DFT results

At the r2SCAN level, Cs2PdF6 [P-3m1] shows a unit cell volume (9 atoms) of 166.7 Å³.
According to r2SCAN, LaTaN2S [P4mm] has a unit-cell volume of 90.00 Å³, a number of formula units Z of 1 and a volume per atom of 18.00 Å³.
At the revM06 level, Cs3TaSe2Po2 [Fmm2] shows a conventional cell volume of 1472 Å³ and a number of formula units Z of 4.
At the PBEsol level, ordered Sn0.5Ge0.5Se2 [I-4] shows a volume of the unit cell (12 atoms) of 342.8 Å³ and a volume per atom of 28.57 Å³.
At the r2SCAN level, Ti6ON [P-31c] shows a unit-cell volume (16 atoms) of 217.6 Å³.
According to LDA, RbYRuH6 [F-43m] has a unit-cell volume (36 atoms) of 391.8 Å³.
According to r2SCAN, Ca4In2O [I41/amd] has a cell volume V (28 atoms) of 668.4 Å³ and a volume per atom of 23.87 Å³.
At the PBEsol level, Hf3TiO8 [Fmm2] shows a cell volume V of 516.0 Å³ and a number of formula units Z of 4.
According to r2SCAN, Ti2CuZnSi2 [Pmn21] has a unit cell volume (Z = 2) of 168.1 Å³.
According to SevenNet-0 (machine-learned potential), ordered W0.5Mo0.5Si2 [C2/m] has a unit cell volume (12 atoms) of 164.1 Å³.
At the PET-OMat-S (machine-learned potential) level, dicobalt boride (Co2B) [I4/mcm] shows a volume of the unit cell (12 atoms) of 103.9 Å³ and a volume per atom of 8.656 Å³.
At the MACE-MPA-0 (machine-learned potential) level, Ba2CuO3 [Immm] shows a cell volume V (12 atoms) of 210.2 Å³.
At the r2SCAN level, Zn2SnS4 [I-4] shows a volume of the unit cell of 313.5 Å³ and a number of atoms in the cell of 14.
At the r2SCAN+U level, O3-sodium cobalt oxide shows a cell volume (hexagonal axes, Z = 3) of 111.6 Å³ and a volume per atom of 9.300 Å³.
At the PBEsol level, Pd6Au5In [P2/m] shows a cell volume (12 atoms) of 191.0 Å³ and a volume per atom of 15.92 Å³.
At the PBEsol level, BaLaPd4As4 [C2/m] shows a conventional cell volume (Z = 2) of 394.6 Å³.
At the PET-OMAD-S (machine-learned potential) level, CaCu2Ge2 [I4/mmm] shows a unit cell volume of 168.8 Å³ and a number of atoms in the cell of 10.
According to MEAM (force field), 10H-silicon carbide [P3m1] has a volume of the conventional unit cell of 207.0 Å³ and a number of atoms in the cell of 20.
According to r2SCAN, V6RuGe [Pm-3] has a conventional cell volume (Z = 1) of 106.4 Å³.
According to PBEsol, LaPtCu2 [R3m] has a volume of the unit cell (hexagonal axes) of 226.7 Å³ and a number of formula units Z of 3.
At the r2SCAN level, Tl2Cu3GaSe4 [P42/mcm] shows a unit-cell volume of 442.8 Å³, a number of formula units Z of 2 and a volume per atom of 22.14 Å³.
According to PBEsol, Hf2Ti2Al3 [P6/mmm] has a cell volume V (Z = 1) of 120.7 Å³.
According to HSE06, In2BiTe [P4/mmm] has a volume of the unit cell (4 atoms) of 120.4 Å³.
At the r2SCAN+rVV10 level, SrH2S2 [P-3m1] shows a unit cell volume (5 atoms) of 108.0 Å³ and a volume per atom of 21.59 Å³.